Simulation summary

compound	symmetry	case	theory	result
monoclinic O4Ru	C2/c, monoclinic	-1% biaxial strain in the (001) plane	G0W0+BSE	E_opt (first bright exciton) 3.771 eV
K2PdH3Cl	Amm2	-	HSE06+BSE	E_opt (first bright exciton) 2.565 eV; strong optical absorption onset E_onset at 10 μm⁻¹ 2.411 eV